Computed values

| crystal | symmetry | method | remark | result |
|---|---|---|---|---|
| tetragonal HgBeC$_4$N$_4$S$_4$ | I$\bar{4}$, #82 | DFT-PBEsol | doubtful: two programs disagree under PBEsol | unit-cell volume (28 atoms) 545.3 Å³; volume per atom 19.48 Å³ |
| trigonal Bi$_6$TeSe$_5$ | P3m1, #156 | GFN1-xTB (tight binding) | - | cell volume (Z = 1) 328.9 Å³ |
| orthorhombic TaNi$_5$ | Cmmm, #65 | DFT (r2SCAN) | - | unit cell volume 137.9 Å³; number of atoms in the cell 12 |
| monoclinic Ni$_4$CuAuAl$_{10}$ | C2, #5 | PET-OMat-S (machine-learned potential) | - | conventional cell volume (32 atoms) 444.6 Å³; volume per atom 13.89 Å³ |
| trigonal Na$_3$LaP$_2$ | P$\bar{3}$m1, #164 | DFT (r2SCAN) | - | conventional cell volume (6 atoms) 134.8 Å³ |
| tetragonal ZnSb$_2$ | P4$_1$2$_1$2, #92 | r²SCAN+rVV10 | - | unit cell volume 735.6 Å³; number of formula units Z 8; volume per atom 30.65 Å³ |
| trigonal PdCrSe$_3$ | P$\bar{3}$1m, #162 | HSE06+D3 | - | volume of the unit cell (10 atoms) 185.9 Å³ |
| FeNi8Pd3 | Pm | DFT (r2SCAN) | - | volume of the conventional unit cell (Z = 1) 142.8 Å³ |
| trigonal KLa$_4$Ti$_3$NbO$_{15}$ | P$\bar{3}$, #147 | DFT (r2SCAN) | - | cell volume V (Z = 2) 597.6 Å³; volume per atom 12.45 Å³ |
| orthorhombic NaLi$_4$CrO$_4$ | Pmmn, #59 | PBE+U | - | volume of the conventional unit cell 226.4 Å³; number of formula units Z 2; volume per atom 11.32 Å³ |
| tetragonal Si$_2$As$_2$O | I4/mmm, #139 | DFT-PBE | - | unit cell volume 220.7 Å³; number of formula units Z 2 |
| tetragonal bismuth(III) oxychloride | P4/nmm, #129 | MACE-MPA-0 (machine-learned potential) | doubtful: it relaxed to a cell whose proportions differ from the given one's by over 8% | unit-cell volume (Z = 2) 121.9 Å³ |
| SrCu2Ge2 | I4/mmm | DFT (LDA) | - | unit cell volume 174.6 Å³; number of atoms in the cell 10; volume per atom 17.46 Å³ |
| CoO | Cmc21 | r²SCAN+U | - | volume of the conventional unit cell 950.4 Å³; number of formula units Z 40 |
| monoclinic C$_6$H$_6$INO | P2$_1$, #4 | SevenNet-l3i5+D3(BJ) (machine-learned potential) | - | cell volume V (Z = 2) 337.0 Å³ |
| tetragonal TiPd$_2$ | I4/mmm, #139 | N12 | - | unit cell volume (Z = 2) 90.35 Å³ |
| monoclinic SrMg$_3$Au | P2$_1$/m, #11 | DFT (r2SCAN) | - | unit cell volume 256.1 Å³; number of formula units Z 2; volume per atom 25.61 Å³ |
| Hf5Ge3 | P63/mcm | DFT (r2SCAN) | - | unit cell volume (Z = 2) 303.3 Å³ |
| seifertite (silicon(IV) oxide) | - | DFT (r2SCAN) | - | cell volume (12 atoms) 91.92 Å³ |
| CaMnN2 | Pnma | DFT (r2SCAN) | - | unit cell volume (16 atoms) 203.5 Å³; volume per atom 12.72 Å³ |
| Mg2GeSnO6 | Cc | MACE-MPA-0 (machine-learned potential) | - | unit cell volume (40 atoms) 527.1 Å³ |
| RhCo | R-3m | DFT-PBE | - | cell volume (hexagonal axes) 77.15 Å³; number of formula units Z 3; volume per atom 12.86 Å³ |
| hexagonal aluminium diboride | P6/mmm, #191 | SevenNet-0 (machine-learned potential) | - | cell volume 25.66 Å³; number of formula units Z 1 |
| hexagonal Nb₃ReS₈ | P6̄m2, hexagonal | rev-vdW-DF2 | - | cell volume V 226.4 Å³; number of formula units Z 1 |
| monoclinic Cu$_2$MnTiO$_6$ | P2/m, #10 | r²SCAN+U | - | unit cell volume 612.0 Å³; number of atoms in the cell 60 |
| pyroxene-type BiGaO$_3$ | - | DFT (r2SCAN) | - | unit cell volume (Z = 4) 278.4 Å³; volume per atom 13.92 Å³ |
| cubic Zr$_2$MoPt | Fm$\bar{3}$m, #225 | DFT (LDA) | - | cell volume V 279.7 Å³; number of formula units Z 4 |
| MnP-type PtGe | Pnma | MACE-MPA-0 (machine-learned potential) | - | volume of the unit cell (Z = 4) 134.2 Å³ |
| tetragonal zirconium orthogermanate | I4$_1$/a, #88 | DFT-PBEsol | - | cell volume (24 atoms) 249.6 Å³ |
| orthorhombic HfTa$_3$Si$_2$ | Fmm2, #42 | DFT (r2SCAN) | - | unit cell volume 397.0 Å³; number of formula units Z 4; volume per atom 16.54 Å³ |
| cubic Ba$_2$ZrRuO$_6$ | Fm$\bar{3}$m, #225 | MACE-MPA-0 (machine-learned potential) | - | unit cell volume (Z = 4) 571.9 Å³; volume per atom 14.30 Å³ |
| tetragonal Pd$_4$Ag$_3$Ga | I4/mmm, #139 | DFT (r2SCAN) | - | volume of the unit cell 249.9 Å³; number of formula units Z 2; volume per atom 15.62 Å³ |